r2SCAN+rVV10 predicts that C24H30Ho2O18P6 (P-1) has an electron DOS mass mde of 4.1 mₑ, a Nc at 300 K of 2.1e+20 cm^-3, an E_CB2 − E_CB1 of 0.05 eV, a hole mass of 5.4 mₑ, a m*_DOS,h of 5.0 mₑ and a NV (300 K) of 2.8e+20 cm^-3. r2SCAN+rVV10 gives (NH4)2C4N12 (C2/m) an electron DOS mass mde of 20 mₑ, a Nc at 300 K of 2.3e+21 cm^-3, an E_CB2 − E_CB1 of 0.56 eV, a hole mass of 28 mₑ, a m*_DOS,h of 15 mₑ and a NV (300 K) of 1.5e+21 cm^-3. DFT-r2SCAN predicts that the radium magnesium niobium oxide Ra3MgNb2O9 (P-3m1) has an electron DOS mass mde of 1.2 mₑ, a Nc at 300 K of 3.3e+19 cm^-3, an E_CB2 − E_CB1 of 0.11 eV, a hole mass of 2.5 mₑ, a m*_DOS,h of 8.5 mₑ and a NV (300 K) of 6.2e+20 cm^-3. r2SCAN+rVV10 predicts that C3H5N2O4PZn (P2_1/c) has an electron DOS mass mde of 1.9 mₑ, a Nc at 300 K of 6.6e+19 cm^-3, an E_CB2 − E_CB1 of 0.00 eV, a hole mass of 3.2 mₑ, a m*_DOS,h of 4.6 mₑ and a NV (300 K) of 2.4e+20 cm^-3. r2SCAN+U predicts that the chromium vanadium oxide CrV2O5 (Cc) has an electron DOS mass mde of 6.6 mₑ, a Nc at 300 K of 4.3e+20 cm^-3, an energy of the next same-spin conduction band above the lowest conduction band of 0.00 eV, an exchange splitting between the conduction band minima of the two spin channels of 0.89 eV, a hole mass of 7.7 mₑ and a m*_DOS,h of 7.5 mₑ. In experiments on PbS (halite, Fm-3m), the hole mass is 0.1 m_e (density-of-states). r2SCAN+rVV10 gives the lead sulfide PbS (P6_3mc) an electron DOS mass mde of 0.58 mₑ, a Nc at 300 K of 1.1e+19 cm^-3, an E_CB2 − E_CB1 of 1.79 eV, a hole mass of 0.37 mₑ, a m*_DOS,h of 0.86 mₑ and a NV (300 K) of 2e+19 cm^-3. DFT-r2SCAN predicts that C1 O3 Rb1 Tl1 (C2/m) has an electron DOS mass mde of 2.9 mₑ, a Nc at 300 K of 1.3e+20 cm^-3, an E_CB2 − E_CB1 of 1.07 eV, a hole mass of 3.1 mₑ, a m*_DOS,h of 8.3 mₑ and a NV (300 K) of 6e+20 cm^-3. r2SCAN+rVV10 predicts that the rubidium potassium bromide Rb2K3Br5 (C2/m) has an electron DOS mass mde of 0.40 mₑ, a Nc at 300 K of 6.5e+18 cm^-3, an E_CB2 − E_CB1 of 1.39 eV, a hole mass of 4.6 mₑ, a m*_DOS,h of 5.9 mₑ and a NV (300 K) of 3.6e+20 cm^-3. DFT-r2SCAN predicts that the lanthanum chromium plutonium oxide LaCrPuO6 (P-31c) has an electron DOS mass mde of 21 mₑ, a Nc at 300 K of 2.4e+21 cm^-3, an energy of the next same-spin conduction band above the lowest conduction band of 0.00 eV, an exchange splitting between the conduction band minima of the two spin channels of 0.86 eV, a hole mass of 4.6 mₑ and a m*_DOS,h of 2.7 mₑ. r2SCAN+rVV10 predicts that Ba2 Ca1 Po3 (P-3m1) has an electron DOS mass mde of 0.94 mₑ, a Nc at 300 K of 2.3e+19 cm^-3, an E_CB2 − E_CB1 of 1.20 eV, a hole mass of 0.55 mₑ, a m*_DOS,h of 0.55 mₑ and a NV (300 K) of 1e+19 cm^-3. r2SCAN+rVV10 predicts that the cesium uranium sulfide Cs2US3 (C2/m) has an electron DOS mass mde of 10 mₑ, a Nc at 300 K of 8.1e+20 cm^-3, an energy of the next same-spin conduction band above the lowest conduction band of 0.02 eV, a hole mass of 5.3 mₑ, a m*_DOS,h of 9.3 mₑ and a NV (300 K) of 7.1e+20 cm^-3. r2SCAN+rVV10 predicts that In5 P3 S3 (Pmm2) has an electron DOS mass mde of 0.15 mₑ, a Nc at 300 K of 1.5e+18 cm^-3, an E_CB2 − E_CB1 of 1.03 eV, a hole mass of 1.5 mₑ, a m*_DOS,h of 3.1 mₑ and a NV (300 K) of 1.4e+20 cm^-3. r2SCAN+rVV10 gives C10H9CuN2O8 (P-1) an electron DOS mass mde of 12 mₑ, a Nc at 300 K of 1e+21 cm^-3, an E_CB2 − E_CB1 of 0.08 eV, a m*_DOS,h of 23 mₑ, a NV (300 K) of 2.8e+21 cm^-3 and a ΔE(VB1–VB2) of 0.63 eV. DFT-r2SCAN gives the lanthanum silver bismuth sulfide LaAg2BiS4 (P2/m) an electron DOS mass mde of 0.43 mₑ, a Nc at 300 K of 7e+18 cm^-3, an E_CB2 − E_CB1 of 1.38 eV, a hole mass of 0.35 mₑ, a m*_DOS,h of 0.72 mₑ and a NV (300 K) of 1.5e+19 cm^-3. r2SCAN+U gives B4 Ce1 Cl1 H2 O8 (Cc) an electron DOS mass mde of 32 mₑ, a Nc at 300 K of 4.4e+21 cm^-3, an energy of the next same-spin conduction band above the lowest conduction band of 0.00 eV, an exchange splitting between the conduction band minima of the two spin channels of 0.88 eV, a m*_DOS,h of 26 mₑ and a NV (300 K) of 3.2e+21 cm^-3. r2SCAN+rVV10 predicts that the rubidium silver niobium chloride RbAg2NbCl8 (P-1) has an electron DOS mass mde of 1.5 mₑ, a Nc at 300 K of 4.8e+19 cm^-3, an E_CB2 − E_CB1 of 0.21 eV, a hole mass of 1.9 mₑ, a m*_DOS,h of 2.3 mₑ and a NV (300 K) of 8.6e+19 cm^-3. r2SCAN+rVV10 predicts that Cl1 I5 La2 (Pm) has an electron DOS mass mde of 4.3 mₑ, a Nc at 300 K of 2.2e+20 cm^-3, an E_CB2 − E_CB1 of 0.08 eV, a hole mass of 1.4 mₑ, a m*_DOS,h of 1.4 mₑ and a NV (300 K) of 4e+19 cm^-3. DFT-r2SCAN predicts that the gold scandium oxide AuScO2 (P6_3/mmc) has an electron DOS mass mde of 1.1 mₑ, a Nc at 300 K of 2.9e+19 cm^-3, an E_CB2 − E_CB1 of 0.82 eV, a hole mass of 0.71 mₑ, a m*_DOS,h of 3.4 mₑ and a NV (300 K) of 1.6e+20 cm^-3. DFT-r2SCAN predicts that the rubidium potassium plutonium oxide Rb2KPu3O12 (R-3m) has an electron DOS mass mde of 3.3 mₑ, a Nc at 300 K of 1.5e+20 cm^-3, an energy of the next same-spin conduction band above the lowest conduction band of 0.24 eV, an exchange splitting between the conduction band minima of the two spin channels of 0.06 eV, a hole mass of 5.3 mₑ and a m*_DOS,h of 3.2 mₑ. r2SCAN+rVV10 predicts that C12H28Cl2CuN4O2 (P-1) has an electron DOS mass mde of 13 mₑ, a Nc at 300 K of 1.1e+21 cm^-3, an energy of the next same-spin conduction band above the lowest conduction band of 3.61 eV, a hole mass of 2.3 mₑ, a m*_DOS,h of 4.3 mₑ and a NV (300 K) of 2.2e+20 cm^-3. DFT-r2SCAN gives the promethium uranium oxide Pm2UO6 (Immm) an electron DOS mass mde of 11 mₑ, a Nc at 300 K of 8.9e+20 cm^-3, an E_CB2 − E_CB1 of 0.40 eV, a hole mass of 1.7 mₑ, a m*_DOS,h of 2.8 mₑ and a NV (300 K) of 1.2e+20 cm^-3. DFT-r2SCAN gives the sodium lead chloride Na4PbCl6 (Cmcm) an electron DOS mass mde of 3.9 mₑ, a Nc at 300 K of 2e+20 cm^-3, an E_CB2 − E_CB1 of 0.00 eV, a hole mass of 2.7 mₑ, a m*_DOS,h of 4.6 mₑ and a NV (300 K) of 2.5e+20 cm^-3. r2SCAN+rVV10 gives Li2BaIrCl8 (P-1) an electron DOS mass mde of 6.0 mₑ, a Nc at 300 K of 3.7e+20 cm^-3, an energy of the next same-spin conduction band above the lowest conduction band of 1.90 eV, a hole mass of 7.3 mₑ, a m*_DOS,h of 10 mₑ and a NV (300 K) of 7.9e+20 cm^-3. r2SCAN+rVV10 gives the barium gold scandium telluride BaAuScTe3 (P2_1/m) an electron DOS mass mde of 0.55 mₑ, a Nc at 300 K of 1e+19 cm^-3, an E_CB2 − E_CB1 of 0.23 eV, a hole mass of 0.37 mₑ, a m*_DOS,h of 0.51 mₑ and a NV (300 K) of 9.2e+18 cm^-3.